Calculated properties

DFT (r2SCAN) gives rhombohedral GaGeNi in R-3m, no. 166 an intraband plasma frequency of 7.06 eV, a root-mean-square Fermi velocity of 9.56 ×10⁵ m/s, a λ × ρ0 of 9.77 ×10⁻¹⁶ Ω m², a ħω_p,min of 6.76 eV, a maximum Drude plasma frequency of 7.20 eV and an electrical resistivity times electron mean free path (ρ·λ) for transport along the best axis of 9.28 ×10⁻¹⁶ Ω m².

LDA (VWN) predicts that InGaPSb in P3m1 (-1% biaxial strain in the (0001) plane) has a density of electronic states g(E) within roughly 0.2 eV on either side of the Fermi level of 0.180 states/eV per atom and an average band velocity magnitude at EF of 3.454 10⁵ m/s.

DFT (r2SCAN) gives orthorhombic Ag₃Fe₅O₁₀Se₄Sr₆ in C222, no. 21 a Fermi-level DOS projected onto Ag 4d orbitals (per eV per Ag atom) of 0.024, a Fermi-level DOS projected onto Sr 4d orbitals (per eV per Sr atom) of 0.027, a Fermi-level DOS projected onto Fe 3d orbitals (per eV per Fe atom) of 1.44, a Fermi-level DOS projected onto O 2p orbitals (per eV per O atom) of 0.074 and a Fermi-level DOS projected onto Se 4p orbitals (per eV per Se atom) of 0.041.

PET-OMAD-S (machine-learned potential) gives monoclinic Ge₃Si₃Sn₂ in Pm, no. 6 an elastic-constant Debye temperature TD of 306.2 K.

PBE0 predicts that antimony incorporated on the tin sublattice adjacent to fluorine incorporated on the oxygen sublattice (Sb_Sn–F_O) in cassiterite (tin dioxide) (remark: at or just beyond a band edge in HSE06) has a transition level (0/2+) above Ev of 3.28 eV and a transition level (0/2+) below Ec of 0.27 eV.

r2SCAN+rVV10 gives C2H8I2N4S2 in C2/c an EFG Vzz (C) of 2.84 ×10²¹ V/m², an EFG asymmetry parameter η at the C site of 0.14, an EFG Vzz (S) of 18.4 ×10²¹ V/m², an EFG asymmetry parameter η at the S site of 0.88, an unsigned quadrupole coupling constant (QCC) of S of 30.9 MHz and a highest pure quadrupole resonance frequency of sulfur of 17.3 MHz.

r2SCAN+rVV10 predicts that rhombohedral Al₇Se₁₀ in R32, no. 155 has a number of interstitial electrons per formula unit of 0.39.

DFT (PBEsol) gives LiCuInAlTe2S2 in P1 a longitudinal sound velocity vl (polycrystalline) of 4.032 km s⁻¹, a polycrystalline transverse sound velocity of 2.091 km s⁻¹ and an elastic-constant Debye temperature TD of 241.0 K.

MS2 gives rhombohedral In₂S₅Zn₂ in R3m, no. 160 a formation energy of -0.61 eV atom⁻¹.

r2SCAN+U gives cubic CeCr₄Mn₃O₁₂ in Im-3, no. 204 a Js of 1.32 T.

DFT (r2SCAN) gives cubic RhRuSnY in F-43m, no. 216 a R(450 nm) of 45 %, a R(550 nm) of 42 %, a R(633 nm) of 48 % and a R(650 nm) of 49 %.

DFT (PBEsol) gives CaInAsS in R3m (remark: doubtful) a mh* (harmonic average over directions) of 0.202 mₑ.

DFT (r2SCAN) gives monoclinic Cu₅Pd in C2/m, no. 12 a mean atoms-in-molecules (AIM) charge on Pd of -0.41 e and a mean atoms-in-molecules (AIM) charge on Cu of 0.08 e.

hybrid DFT (HSE06) predicts that rhombohedral IO₆Rb₃Sr in R3, no. 146 has a calculated Eg^dir of 3.75 eV.

DD-RSH-CAM gives orthorhombic aluminum vanadate in Cmcm, no. 63 an offset of the lowest direct gap above the band gap calculated with DD-RSH-CAM of 0.00 eV.

r2SCAN+rVV10 gives Fd-3m LiZn(100) on P63/mmc LiNbO2(0001) a minimum interfacial distance of 1.97 Å and an interface dipole potential of 2.89 eV.